{"compound": "Pb3CdTeSe3", "space_group": "Pm-3m", "method": "r²SCAN+rVV10", "conventional cell volume [Å³]": 232.6, "number of formula units Z": 1}
{"compound": "MnS2", "space_group": "R-3m", "method": "r²SCAN+rVV10", "conventional cell volume (hexagonal axes) [Å³]": 180.8, "number of atoms in the cell": 9}
{"compound": "BiAuS2", "space_group": "Pnma", "method": "HSE06+D3", "conventional cell volume [Å³]": 377.9, "number of atoms in the cell": 16}
{"compound": "YGa3N4", "space_group": "Pmmm", "method": "PET-OMat-S (machine-learned potential)", "conventional cell volume (8 atoms) [Å³]": 89.60, "volume per atom [Å³]": 11.20}
{"compound": "BaCo2O3", "space_group": "Cmc21", "method": "r²SCAN+U", "conventional cell volume [Å³]": 360.0, "number of atoms in the cell": 24, "volume per atom [Å³]": 15.00}
{"compound": "Ni6PdPt5", "space_group": "Immm", "method": "r2SCAN", "conventional cell volume [Å³]": 313.9, "number of atoms in the cell": 24}
{"compound": "PbSnO2", "space_group": "P21/m", "method": "rev-vdW-DF2", "conventional cell volume (Z = 2) [Å³]": 154.0}
{"compound": "Ta4Nb4CP7", "space_group": "Imm2", "method": "PBE", "conventional cell volume [Å³]": 495.2, "number of atoms in the cell": 32}